DFT results

DFT (r2SCAN) gives Al2EuS4 [Cccm] a rms displacement at 298 K (S, a) of 0.090 Å, a rms displacement at 298 K (S, b) of 0.105 Å and a rms displacement at 298 K (S, c) of 0.103 Å.